## Ga2AuRbBr8 (space group P-3, #147)
r²SCAN+rVV10 results
ΔH_f: -0.96 eV atom⁻¹

## Au7AgBa2 (space group P-4m2, #115)
DFT-r2SCAN results
unscreened Drude plasma energy: 3.70 eV
lowest of the three principal unscreened plasma energies: 2.74 eV
−Re(ε)/Im(ε) at a wavelength of 633 nm: 0.59
percentage of solar radiation absorbed by an opaque slab: 42 %
VLT (10 nm film): 43 %
width of the hyperbolic region: 0.00 eV

## Sn2FeZr6 (10-10) (space group P-62m, #189)
DFT-r2SCAN results
specific surface energy: 1.57 J/m^2

## KHSe (space group Cc)
PET-OMAD-S (machine-learned potential) results
atomic volume: 33.5 Å³ per atom

## FeCr2O4 (space group Fd-3m)
HSE06+D3 results
remark: D3 may have made this false
compression modulus: 205 GPa
lab value: bulk modulus = 203.3 GPa (chromite, spinel, single crystal, 298 K, adiabatic)

## LaCrOS2 (space group Pnma), La migration by the vacancy mechanism, charge: 3, path: the easiest
r²SCAN on a learned potential's paths results
activation energy for migration: 1.29 eV

## ordered Ge0.3Si0.7 (space group R3m, #160), +0.75% isotropic strain within the (0001) plane
DFT-HSE06 results
a: 3.924 angstrom
lattice parameter c: 47.53 angstrom
mass per unit volume: 3.258 g/cm3
mean nearest-neighbour distance: 2.372 angstrom
shortest Si–X distance (X in the first shell): 2.348 angstrom
longest Si–X distance (X = first-shell neighbor): 2.409 angstrom

## CuBaF4 (space group Cmc2_1, #36)
r²SCAN and HSE06 results
high-frequency relative permittivity: 2.44
ε_ion: 8.48
refr. index: 1.56
Δn: 0.043
below-bandgap Fresnel reflectance: 0.048
α_el: 6.66 Å³ per formula unit

## Ni2YSbO6 (space group R3, #146), temp. 600 K
r²SCAN+U results
median free path of the heat carriers: 31 nm
median phonon group velocity (heat-carrying modes): 3.3 km/s
κ-weighted median phonon relaxation time: 7.4 ps

## HfK2I2Br4 (space group I4/mmm, #139)
DFT-HSE06 results
calculated direct band gap: 3.67 eV
calculated band gap including spin-orbit coupling: 3.38 eV
calculated direct gap E_g,dir with spin-orbit coupling included: 3.38 eV

## Sn2Ca2S5 (space group Cmc2_1, #36)
r²SCAN+rVV10 results
compression modulus: 25 GPa

## AsP3 (space group Cm, #8)
r²SCAN + SOC results
remark: The undoped crystal's own electrons and holes change the coefficient by 10 μV/K or more up to 10¹⁹ per cm³ at 300 K, up to 10²⁰ at 600 K and up to 10²⁰ at 900 K, and the second set's often at heavier doping and lower temperature too. Those values, of which some even have their sign reversed, hang on the gap, and on giving electrons and holes the same relaxation time. r2SCAN usually makes a gap too narrow. HSE06 gives these bands a gap of 0.55 eV
σ/τ at zero doping and T = 300 K: 0.19 ×10¹⁸ per Ω m s
σ/τ at zero doping and T = 600 K: 2.5 ×10¹⁸ per Ω m s
σ/τ at zero doping and T = 900 K: 7.3 ×10¹⁸ per Ω m s

## Cr2MoNd3B12 (010) (space group C2/m, #12)
DFT-r2SCAN results
specific surface energy: 2.35 J/m^2

## PdMnTe3 (space group Pm, #6)
r²SCAN+rVV10 results
manganese electric field gradient (V_zz): -3.44 ×10²¹ V/m²
electric field gradient asymmetry η at the manganese nucleus: 0.07
absolute value of the nuclear quadrupole coupling constant of manganese: 27.4 MHz
highest ν_NQR(Mn): 8.22 MHz
palladium electric field gradient (V_zz): 2.38 ×10²¹ V/m²
electric field gradient asymmetry η at the palladium nucleus: 0.36

## MgHfO3 (space group R3c)
DFT-r2SCAN results
ΔH_f: -3.44 eV atom⁻¹

## SnGa4Sb2Te (space group I-4, #82)
r²SCAN+rVV10 results
shear modulus of elasticity: 31 GPa
Young's modulus E: 76 GPa